First-principles data

Task: estimate the r2SCAN+rVV10 result for AuMoZrHf (F-43m).
Answer: volume 18.6 Å³ per atom

Q: What does r2SCAN + spin-orbit coupling give for Pd2Ni5Cr (I4/mmm)?
A: The spin magnetisation is 0.67 T.

Q: What does HSE06 hybrid DFT give for V2MnO5 (Cmcm)?
A: The volume is 11.3 Å³ per atom.

Task: estimate the r2SCAN meta-GGA result for ordered Mg0.5Zn0.5Se0.5S0.5 (P3m1).
Answer: volume 22.8 Å³ per atom

Task: estimate the Boltzmann equation in PET-MAD, on a structure that the potential relaxed and DFT didn't result for RhCuO2 (R-3m) (temperature: 300).
Answer: mean lattice thermal conductivity at 300 K by the Boltzmann equation in a learned potential 48.12 W/(m K), lattice thermal conductivity in its best direction at 300 K by the Boltzmann equation in a learned potential 49.77 W/(m K), lattice thermal conductivity in its worst direction at 300 K by the Boltzmann equation in a learned potential 47.30 W/(m K), ratio of the best direction's lattice thermal conductivity to the worst's at 300 K by the Boltzmann equation in a learned potential 1.05, mean lattice thermal conductivity with one isotope of each element at 300 K by the Boltzmann equation in a learned potential 49.10 W/(m K) and mean width of the phonons, as a share of their frequency, at 300 K by the Boltzmann equation in a learned potential 3.06 %

Q: What does r2SCAN meta-GGA give for SnYSr2N3 (P21/m)?
A: The volume is 19.1 Å³ per atom.

Task: estimate the r2SCAN meta-GGA result for alpha-AlLi5O4.
Answer: bulk modulus 89 GPa

Q: What does HSE06 with r2SCAN's spin-orbit shift give for the 2D heterostructure indium monoselenide/In2Se3-oct?
A: The computed lower sheet's gap is 1.50 eV and the computed upper sheet's gap is 2.39 eV.

Q: What does HSE06 hybrid DFT give for β-YbLaS3?
A: The sizes of the largest moments within atomic spheres (Yb) is 0.97 μB.

Task: estimate the PET-OMat-S (machine-learned potential) result for TlSc3C (Pm-3m).
Answer: longitudinal speed of sound in a polycrystal 5.716 km/s, transverse speed of sound in a polycrystal 3.615 km/s and elastic Debye temperature 444.4 K

Task: estimate the r2SCAN meta-GGA result for Ga4Pd3IrSr2 (P-4m2).
Answer: computed band gap with spin-orbit coupling 0.00 eV

Task: estimate the r2SCAN+rVV10 with HSE06's edges result for ordered In0.5Ga0.5ZrTe (P-4m2) (partner: SrTiO3(001)).
Answer: Schottky barrier for electrons against SrTiO3(001) by r2SCAN+rVV10 with HSE06's edges 1.88 eV and Schottky barrier for holes against SrTiO3(001) by r2SCAN+rVV10 with HSE06's edges 1.47 eV